Crystal, Symmetry, Theory, Result
RuNi3Sb3, Cmcm, r2SCAN+rVV10, cell volume (Z = 4) 452.8 Å³
Mn3CuYO8, P3m1, PBE+U, unit cell volume 150.7 Å³; number of atoms in the cell 13